First-principles data

Task: estimate the hybrid DFT (HSE06) result for Cu1 Mn1 O8 Se2 (C2/m, no. 12).
Answer: sizes of the largest moments within atomic spheres (Mn) 4.32 μB and sizes of the largest moments within atomic spheres (Cu) 0.79 μB

Task: estimate the hybrid DFT (HSE06) result for Cr1 Cs2 O10 P3 (P2₁/c, no. 14).
Answer: sizes of the largest moments within atomic spheres (Cr) 2.45 μB

Task: estimate the hybrid DFT (HSE06) result for betaII-lithium cobalt silicate.
Answer: sizes of the largest moments within atomic spheres (Co) 2.53 μB

Task: estimate the hybrid DFT (HSE06) result for Ac1 Cl8 Fe2 (P-1, no. 2).
Answer: sizes of the largest moments within atomic spheres (Fe) 3.94 μB and sizes of the largest moments within atomic spheres (Cl) 0.15 μB

Q: What does hybrid DFT (HSE06) give for Ba6 Ni5 O15 (R32, no. 155)?
A: The sizes of the largest moments within atomic spheres (Ni) is 1.71 μB.

Q: What does hybrid DFT (HSE06) give for CdI2-type cobalt dioxide?
A: The sizes of the largest moments within atomic spheres (Co) is 1.03 μB.

Q: What does hybrid DFT (HSE06) give for Cl2 Ga2 I6 Mn1 (C2/m, no. 12)?
A: The sizes of the largest moments within atomic spheres (Mn) is 4.52 μB.

Task: estimate the hybrid DFT (HSE06) result for Ag2 Ca1 Cu1 F6 (P2₁/c, no. 14).
Answer: sizes of the largest moments within atomic spheres (Cu) 0.83 μB

Q: What does hybrid DFT (HSE06) give for Ba2 Ce1 O6 U1 (I4/m, no. 87)?
A: The sizes of the largest moments within atomic spheres (Ce) is 0.93 μB and the sizes of the largest moments within atomic spheres (U) is 0.88 μB.

Task: estimate the hybrid DFT (HSE06) result for Ba1 Cs2 F12 V3 (C2/m, no. 12).
Answer: sizes of the largest moments within atomic spheres (V) 1.90 μB

Q: What does hybrid DFT (HSE06) give for Cl8 Nb1 Sn2 (C2/m, no. 12)?
A: The sizes of the largest moments within atomic spheres (Nb) is 0.61 μB.

Q: What does hybrid DFT (HSE06) give for F8 Fe1 Li5 (Cmmm, no. 65)?
A: The sizes of the largest moments within atomic spheres (Fe) is 4.09 μB.

Task: estimate the hybrid DFT (HSE06) result for B1 Ni3 O5 (P2/m, no. 10).
Answer: sizes of the largest moments within atomic spheres (Ni) 1.67 μB

Q: What does hybrid DFT (HSE06) give for Cu1 O8 P2 Te1 (P2₁/m, no. 11)?
A: The sizes of the largest moments within atomic spheres (Cu) is 0.78 μB.

Q: What does hybrid DFT (HSE06) give for CsCoRuF6 (P-1)?
A: The sizes of the largest moments within atomic spheres (Co) is 2.63 μB and the sizes of the largest moments within atomic spheres (Ru) is 0.64 μB.

Q: What does hybrid DFT (HSE06) give for Bi1 Ca2 Mn1 O6 (Cmc2₁, no. 36)?
A: The sizes of the largest moments within atomic spheres (Mn) is 1.59 μB.